DFT results

According to r2SCAN meta-GGA, As3P [R-3m] has a magnetic moment per formula unit of 0.00 μB.
At the r2SCAN meta-GGA level, orthorhombic Cs₂SnAs₂ [Ibam] shows a total spin moment per formula unit of 0.00 μB.
At the r2SCAN+rVV10 level, trigonal HgBr₂ [P-3m1] shows a magnetic moment of 0.00 μB per formula unit.
According to DFT-LDA, tetragonal Ir₄Co₅ [I4/mmm] has a total magnetic moment of 5.45 μB per formula unit.
At the r2SCAN meta-GGA level, orthorhombic Cs₃YBiSb [Pmmm] (remark: the magnetic order is undecided) shows a total spin moment of 0.30 μB/formula unit.
At the r2SCAN meta-GGA level, Ca2BN2(N3) [R-3m] shows a net moment of 0.00 μB/formula unit.
At the r2SCAN meta-GGA level, Cu2CoMnS4 [I-42m] (remark: the magnetic order is undecided) shows a magnetic moment per formula unit of 3.03 μB.
According to GGA-PBE, tetragonal Co₄SnP₈ [I4₁/a] has a net magnetic moment of 0.00 μB/formula unit.
According to r2SCAN meta-GGA, TlBO3 [R-3c] has a magnetic moment of 0.00 μB per formula unit.
According to rev-vdW-DF2, orthorhombic SiSeS [Pmmn] has a magnetic moment per formula unit of 0.00 μB.
According to r2SCAN meta-GGA, rhombohedral Mg₄Ti₄C₃O₅ [R-3m] has a net magnetic moment per formula unit of 0.00 μB.
According to HSEsol, MgSiP2 [Pna21] has a total magnetic moment per formula unit of 0.00 μB.